Fm-3m LaSe(100) on Cmc21 Bi2SiO5(110) / r2SCAN+rVV10 / shortest nearest-neighbor distance across the interface: 2.19 Å / interfacial dipole: -0.263 eV
Al5 As6 Ga3 Sb2 [Cm] / HSE06 hybrid DFT / calculated VBM–CBM gap: 1.07 eV
Be2 S1 Se1 [I-42d], +1.6% uniaxial strain along [100] / r2SCAN meta-GGA / energy relative to the unstrained structure: 1.422 meV/atom / uniaxial normal stress (compression negative): 1.879 GPa
Mo3 S4 Se2 Te2 W1 [P3m1] / r2SCAN+rVV10 / N(E_F): 0.062 per eV per atom
As1 Ba1 I1 Zn1 [R-3m] / rVV10 / lowest optical phonon frequency at Γ (imaginary shown as negative): 23.90 1/cm
delta-AuSn [P6_3/mmc], dilute-limit Ni incorporation / r2SCAN meta-GGA (remark: it replaces Au) / dissolution enthalpy under solute-saturated conditions: 0.23 eV / volume change: -13.8 Å³ per solute atom
Nb3O2Cl5 [Pnnm] / r2SCAN shifted to the HSE06 gap / calculated absorption onset energy minus bandgap: 0.04 eV / lowest photon energy with direct absorption coefficient α_dir ≥ 10 μm⁻¹: 2.25 eV / absorption coefficient at 589 nm from direct transitions: 7.2 per μm / ideal solar cell efficiency η (thickness L = 0.5 μm, direct absorption): 25.1 %
Mg1 Sb4 Se7 [C2/m] / r2SCAN+rVV10 / effective hole mass parallel to b: 0.27 m_e / hole effective mass at 3° from the a axis: 0.62 m_e / hole effective mass at 3° from the normal to the ab plane: 0.80 m_e
Ruddlesden-Popper Rb3Cd2Cl7 / r2SCAN meta-GGA (remark: doubtful) / hole conductivity effective mass (directional harmonic mean): 2.010 m_e
Ag1 Ge1 Sb2 [I-42d] / r2SCAN+rVV10 / D_calc: 6.02 g/cm^3 / energy relative to competing phases: 185 meV/atom / cohesive energy (E_coh): 3.02 eV atom⁻¹ / DOS at the Fermi level: 0.41 per eV per atom
Ca1 F4 Mn1 [P4/nbm] / r2SCAN + SOC / magnetic anisotropy energy density: 0.11 MJ/m³ / magnetocrystalline anisotropy (MCA): 0.053 meV per magnetic atom
Br3 Cs1 Hg1 [P3_121], electron carriers / r2SCAN + SOC / largest ratio of power factor to scattering time at 300 K: 3.0 ×10¹⁰ W/(m K² s) / largest ratio of power factor to scattering time at 600 K: 8.4 ×10¹⁰ W/(m K² s) / largest ratio of power factor to scattering time at 900 K: 16 ×10¹⁰ W/(m K² s)
WSeS [Pnma], temperature: 300, bands: hse06, carriers: holes, doping: 19 / phonons at Γ and the response to a field (r2SCAN+rVV10) / static dielectric constant used in AMSET: 11.2 / effective polar optical phonon energy ħω_po: 32 meV
CdSiN2 [Pna21] / r2SCAN meta-GGA / avg. on-site spring constant k of Cd: 141 N/m / avg. on-site spring constant k of Si: 523 N/m / avg. on-site spring constant k of N: 347 N/m
B5 Ba1 F3 O7 [Cmc2_1], at 300 K / r2SCAN meta-GGA / frequency ω at which the normalized cumulative κ_L of 100 nm grains reaches 50%: 182 1/cm / frequency ω at which the normalized cumulative κ_L of 100 nm grains reaches 90%: 605 1/cm
Cd4 Li1 Rh3 [I4/mmm] / r2SCAN meta-GGA / mean Bader atomic volume of lithium: 3.5 Å^3 / mean Bader atomic volume of rhodium: 18.8 Å^3 / mean Bader atomic volume of cadmium: 17.7 Å^3